Computed values

r2SCAN gives SrCuScSe3 (space group Cmcm) a cell volume V (Z = 4) of 545.8 Å³.
PBEsol gives Zn2PtSn (space group Cmc2_1) a volume of the unit cell (Z = 4) of 281.8 Å³ and a volume per atom of 17.61 Å³.
LDA predicts that CaMn2Ge2 (space group I4/mmm) has a conventional cell volume of 161.2 Å³ and a number of atoms in the cell of 10.
r2SCAN predicts that Sr2BiScO6 (space group P21/c) has a unit-cell volume of 276.2 Å³ and a number of formula units Z of 2.
r2SCAN predicts that Ba2TbNbO6 (space group I4/m) has a unit cell volume of 304.4 Å³, a number of atoms in the cell of 20 and a volume per atom of 15.22 Å³.
r2SCAN gives CoAl6Si2 (space group P-62m) a unit cell volume (Z = 1) of 136.0 Å³.
PBEsol predicts that CaPt3P (space group P4/nmm) has a conventional cell volume (Z = 2) of 172.7 Å³.
optB88-vdW gives HfTa2CN2 (space group Immm) a unit-cell volume of 135.8 Å³ and a number of atoms in the cell of 12.
r2SCAN+rVV10 predicts that ThSnS4 (space group I4_1/a) has a unit cell volume (Z = 4) of 576.0 Å³.
r2SCAN predicts that CsAcRu2O7 (space group P4/mmm) has a volume of the conventional unit cell of 165.3 Å³, a number of formula units Z of 1 and a volume per atom of 15.03 Å³.
optB86b-vdW predicts that LuIn3 (space group Pm-3m) has a unit cell volume of 94.96 Å³ and a number of formula units Z of 1.
optB86b-vdW gives AuSiP (space group R3m) a volume of the unit cell (hexagonal axes) of 182.8 Å³, a number of atoms in the cell of 9 and a volume per atom of 20.31 Å³.
SevenNet-0 (machine-learned potential) gives ordered In0.5Al0.5O (space group Pna2_1) a unit cell volume (16 atoms) of 266.8 Å³.
PBEsol gives Cu4Hg2SnGeS8 (space group Amm2) a unit cell volume of 646.6 Å³, a number of atoms in the cell of 32 and a volume per atom of 20.21 Å³.
PET-OMat-S (machine-learned potential) predicts that Sn5Si3 (space group P-43m) has a cell volume (8 atoms) of 240.4 Å³.
LDA predicts that InAl2P3 (space group P3m1) has a unit cell volume (Z = 1) of 128.8 Å³.
PBEsol gives Ta2O5 (space group Cmmm) a volume of the conventional unit cell (Z = 2) of 193.2 Å³.
r2SCAN gives A-site-ordered perovskite YbCu3Mn4O12 a volume of the conventional unit cell of 375.6 Å³ and a number of atoms in the cell of 40.
HSE06 gives Rb2PtH4 (space group I4/mmm) a cell volume V (Z = 2) of 298.6 Å³.
PBEsol gives Rb3KCl4 (space group Pm-3m) a cell volume of 272.2 Å³ and a number of formula units Z of 1.
r2SCAN predicts that Y2TaNbSn2 (space group P-4m2) has a conventional cell volume of 143.3 Å³ and a number of formula units Z of 1.
r2SCAN predicts that Mg3Ga2N4 (space group C2/m) has a cell volume V of 202.0 Å³, a number of formula units Z of 2 and a volume per atom of 11.22 Å³.
PBEsol predicts that Ir7Zn (space group Fm-3m) has a volume of the conventional unit cell of 447.7 Å³, a number of atoms in the cell of 32 and a volume per atom of 13.99 Å³.
BLYP predicts that Pd5PtGeSi2 (space group Amm2) has a cell volume of 291.5 Å³ and a number of formula units Z of 2.